formula	symmetry	functional	result
Ba2BiAs2	Immm	r2SCAN+rVV10	main component Vzz of the EFG tensor at Ba 4.74 ×10²¹ V/m²; Ba-site field-gradient asymmetry parameter 0.11; Ba quadrupolar coupling constant CQ (absolute value) 27.0 MHz; position of the highest-frequency peak in the barium NQR spectrum 13.5 MHz; main component Vzz of the EFG tensor at Bi -127 ×10²¹ V/m²; Bi-site field-gradient asymmetry parameter 0.04
tetragonal Rh₃Ga₂Al	#123	DFT-r2SCAN	main component Vzz of the EFG tensor at Ga -0.44 ×10²¹ V/m²; Ga-site field-gradient asymmetry parameter 0.00; Ga quadrupolar coupling constant CQ (absolute value) 1.80 MHz; position of the highest-frequency peak in the gallium NQR spectrum 0.900 MHz; main component Vzz of the EFG tensor at Al 0.32 ×10²¹ V/m²; Al-site field-gradient asymmetry parameter 0.00
orthorhombic HgZnTe₂	#33	r2SCAN+rVV10	main component Vzz of the EFG tensor at Zn 0.33 ×10²¹ V/m²; Zn-site field-gradient asymmetry parameter 0.39; Zn quadrupolar coupling constant CQ (absolute value) 0.964 MHz; position of the highest-frequency peak in the zinc NQR spectrum 0.281 MHz
hexagonal Sc₃IrPd₂Sn₃	#189	DFT-r2SCAN	main component Vzz of the EFG tensor at Sc 0.87 ×10²¹ V/m²; Sc-site field-gradient asymmetry parameter 0.65; Sc quadrupolar coupling constant CQ (absolute value) 4.63 MHz; position of the highest-frequency peak in the scandium NQR spectrum 0.948 MHz; main component Vzz of the EFG tensor at Pd 13.1 ×10²¹ V/m²; Pd-site field-gradient asymmetry parameter 0.00
monoclinic Tl₅ScSe₄	#12	r2SCAN+rVV10	main component Vzz of the EFG tensor at Sc 0.63 ×10²¹ V/m²; Sc-site field-gradient asymmetry parameter 0.00; Sc quadrupolar coupling constant CQ (absolute value) 3.36 MHz; position of the highest-frequency peak in the scandium NQR spectrum 0.720 MHz
triclinic (C₆H₈N₂)(C₆Br₂F₄)	#2	r2SCAN+rVV10	main component Vzz of the EFG tensor at N -9.65 ×10²¹ V/m²; N-site field-gradient asymmetry parameter 0.42; N quadrupolar coupling constant CQ (absolute value) 4.77 MHz; position of the highest-frequency peak in the nitrogen NQR spectrum 4.08 MHz; main component Vzz of the EFG tensor at Br 86.4 ×10²¹ V/m²; Br-site field-gradient asymmetry parameter 0.10